Calculated properties

half-Heusler LiCdP (F-43m) by r²SCAN+D3 → calculated lowest direct bandgap 1.20 eV; vs expt.: band gap = 1.3 eV (half-Heusler)
orthorhombic W2O3(PO4)2 (Pnnm, No. 58) by HSE06 → calculated lowest direct bandgap 3.92 eV, calculated band gap with SOC 3.84 eV, calculated spin-orbit-corrected direct band-gap energy 3.90 eV